Calculated properties

1. orthorhombic K2Te2O7 (No. 74): DFT (r2SCAN) hole mass (along b) 1.6 m_e, hole mass (along c) 2.2 m_e, hole mass (along a) 4.8 m_e
2. Rb3K2BaBr6 (C2/m): r2SCAN+rVV10 wavelength (dip in reflectance) 610 nm, reflectance (dip in reflectance) 2 %
3. monoclinic Hf3ZrNi4Ga2Sb2 (No. 5), uniaxial strain ε = -1.2% along [001]: hybrid DFT (HSE06) theoretical smallest direct gap 0.603 eV, energy relative to the unstrained cell 1.948 meV/atom, uniaxial stress, positive in tension -2.809 GPa
4. monoclinic Pt2NiAgCo8 (No. 10), uniaxial strain ε = -1% along [010]: PET-OMat-S (machine-learned potential) volume 12.3 Å³/atom